Computed values

TlBO2 (P41) was studied in hybrid DFT (HSE06), where its calculated smallest direct band-gap energy Eg,dir equals 3.79 eV, its calculated band gap including spin-orbit coupling equals 3.65 eV and its calculated spin-orbit-corrected direct band-gap energy equals 3.66 eV.